DFT results

| formula | method | smallest cross-interface atomic separation [Å] | interface dipole (ID) [eV] |
|---|---|---|---|
| monoclinic Nb₆C₅(11-1)/tetragonal CsN₃(101) | r2SCAN+rVV10 | 1.99 | 1.81 |